First-principles data

Cu4AgZr (space group F-43m) / HISS / N(E) within ~0.2 eV of EF 0.390 states/eV per atom
C15 Cr2Ti, at 4 GPa / r2SCAN meta-GGA / N(E) within ~0.2 eV of EF 0.494 states/eV per atom
Al2Ni3CuTi2 (space group P-4m2) / DFT (PBEsol) / N(E) within ~0.2 eV of EF 0.717 states/eV per atom / modulus of rigidity (Hill average) 67.98 GPa / VRH Young's modulus 180.2 GPa / C11 292.0 GPa / C12 78.20 GPa / C13 148.0 GPa
LaPd2Sb (space group R-3m) / BEEF-vdW / N(E) within ~0.2 eV of EF 0.372 states/eV per atom / average band velocity magnitude at EF 5.874 10⁵ m/s
PtLa(110) slab (space group Fm-3m), 12.6 Å film / HSE06 hybrid DFT / N(E) within ~0.2 eV of EF 0.499 states/eV per atom
CuLiBa2 (space group P4/mmm) / DFT (PBEsol) / N(E) within ~0.2 eV of EF 0.942 states/eV per atom / modulus of rigidity (Hill average) 9.22 GPa / VRH Young's modulus 23.15 GPa / C11 32.35 GPa / C12 9.16 GPa / C13 11.28 GPa
SnAu9(010) slab (space group C2/m), 6.2 Å film / r2SCAN meta-GGA / N(E) within ~0.2 eV of EF 0.329 states/eV per atom
CuAu3Mg4(11-20) slab (space group R-3m), 9.1 Å film / r2SCAN meta-GGA / N(E) within ~0.2 eV of EF 0.353 states/eV per atom
Ga2NiRh3 (space group P-3m1), +1.5% shear strain between [0001] and [11-20] / HSE06 hybrid DFT / N(E) within ~0.2 eV of EF 0.182 states/eV per atom / spin polarization around the Fermi energy -14.99 % / largest local magnetic moment (spin contribution) 1.383 Bohr magnetons / E_strain 0.852 meV/atom / tangential stress 1.353 GPa
AlAgY (space group P-62m) / BLYP / N(E) within ~0.2 eV of EF 0.654 states/eV per atom
tungsten(III) chloride (WCl3) (space group Pm-3m) / DFT-LDA (remark: doubtful: a missing or small moment may come from starting with too little spin, or none) / N(E) within ~0.2 eV of EF 0.983 states/eV per atom / average band velocity magnitude at EF 4.649 10⁵ m/s
NiSbSe4 (space group C2/m) / r²SCAN+rVV10 / N(E) within ~0.2 eV of EF 0.609 states/eV per atom